Calculated properties

Task: estimate the r²SCAN result for CaAgF$_{5}$ in No. 14.
Answer: energy above hull 80 meV/atom, cohesive energy 3.77 eV/atom and density 4.21 g/cm³

Task: estimate the r²SCAN result for TlCuF3 in I4/mcm.
Answer: energy above hull 0.0 meV/atom, cohesive energy 3.63 eV/atom, density 7.50 g/cm³ and formation energy with spin-orbit coupling -1.871 eV/atom

Task: estimate the r²SCAN+rVV10 result for BiSb3S6 in P21/m.
Answer: energy above hull 22 meV/atom, cohesive energy 3.27 eV/atom, density 5.10 g/cm³ and formation energy with spin-orbit coupling -0.289 eV/atom

Task: estimate the r²SCAN+rVV10 result for Tl$_{3}$YbS$_{3}$ in No. 11.
Answer: energy above hull 1 meV/atom, cohesive energy 3.70 eV/atom, density 7.56 g/cm³ and formation energy with spin-orbit coupling -1.013 eV/atom

Task: estimate the r²SCAN result for La2NiRuO6 in P21/c.
Answer: energy above hull 0.0 meV/atom, cohesive energy 6.10 eV/atom and density 7.23 g/cm³

Q: What does r²SCAN give for Sr$_{5}$Al$_{2}$Si$_{2}$N$_{8}$ in No. 60?
A: The energy above hull is 0.0 meV/atom, the cohesive energy is 5.06 eV/atom and the density is 4.49 g/cm³.

Task: estimate the r²SCAN result for LiGe$_{2}$O$_{2}$(AsO$_{4}$) in No. 15.
Answer: energy above hull 49 meV/atom, cohesive energy 4.66 eV/atom and density 4.61 g/cm³

Q: What does r²SCAN give for Zn$_{3}$(VO)$_{2}$(PO$_{4}$)$_{4}$ in No. 42?
A: The energy above hull is 48 meV/atom, the cohesive energy is 5.15 eV/atom and the density is 3.39 g/cm³.

Task: estimate the r²SCAN result for Ag2Bi2O2SeS in P4mm.
Answer: energy above hull 6 meV/atom, cohesive energy 3.39 eV/atom, density 8.73 g/cm³ and formation energy with spin-orbit coupling -0.598 eV/atom

Q: What does r²SCAN+rVV10 give for Rb2Ho2HfS6 in C2/m (remark: 4f levels left out)?
A: The energy above hull is 0.0 meV/atom and the density is 4.78 g/cm³.

Q: What does r²SCAN+U give for MnCr$_{3}$(PO$_{4}$)$_{4}$ in No. 6?
A: The energy above hull is 28 meV/atom and the density is 3.76 g/cm³.

Q: What does r²SCAN give for Ba4Ti2IrO10 in Cmce?
A: The energy above hull is 0.0 meV/atom, the cohesive energy is 6.03 eV/atom, the density is 6.53 g/cm³ and the formation energy with spin-orbit coupling is -2.918 eV/atom.